Ag2 N9 Ti8 in P-3m1, trigonal by r²SCAN -> volume of the unit cell (19 atoms) 201.2 Å³, volume per atom 10.59 Å³